| Formula | Space group | System | Theory | Remark | Result |
|---|---|---|---|---|---|
| scheelite-type DyNbO₄ | - | Zr-for-Dy substitution | r²SCAN with HSE06 band edges | further charges may be stable | unpaired electrons outside 4f shells (charge +1) 0.00; unpaired electrons outside 4f shells (charge 0) 1 |
| trigonal Ba1 O9 Si4 | No. 150 | Tb-for-Ba substitution | r²SCAN with HSE06 band edges | - | unpaired electrons outside 4f shells (charge +1) 0.00; unpaired electrons outside 4f shells (charge 0) 1 |
| WO3 | P-421m | Ho on W's site | r²SCAN with HSE06 band edges | The perfect crystal gains by a distortion that a defect or a carrier set off in another calculation, so it is probably unstable at 0 K, and these numbers are for the undistorted form | unpaired electrons outside 4f shells (charge +1) 0.00; unpaired electrons outside 4f shells (charge 0) 1; unpaired electrons outside 4f shells (charge -1) 0.00; unpaired electrons outside 4f shells (charge -3) 0.00 |
| orthorhombic calcium aluminum oxide Ca₂Al₂O₅ | No. 46 | Pr-for-Ca substitution | r²SCAN with HSE06 band edges | - | unpaired electrons outside 4f shells (charge +1) 0.00; unpaired electrons outside 4f shells (charge 0) 1; unpaired electrons outside 4f shells (charge -1) 0.00; unpaired electrons outside 4f shells (charge -2) 1 |
| monoclinic Ge1 O6 Te2 | No. 14 | Pm-for-Te substitution | r²SCAN with HSE06 band edges | further charges may be stable | unpaired electrons outside 4f shells (charge +2) 1; unpaired electrons outside 4f shells (charge +1) 0.00; unpaired electrons outside 4f shells (charge -1) 0.00 |
| orthorhombic Ba5 N6 Si2 | No. 19 | Tb-for-Ba substitution, site 4a at 0.17 0.74 0.23 | r²SCAN with HSE06 band edges | further charges may be stable | unpaired electrons outside 4f shells (charge +1) 0.00; unpaired electrons outside 4f shells (charge 0) 1 |